Compound & Space group & Theory & Result \\
\hline
cubic magnesium nickel boride (Mg$_2$Ni$_6$B) & Fm-3m & r2SCAN & conventional cell volume 402.5 Å³; number of formula units Z 4 \\
tetragonal lanthanum ruthenium arsenide (LaRu$_2$As$_2$) & I4/mmm & PBEsol & conventional cell volume (Z = 2) 182.8 Å³ \\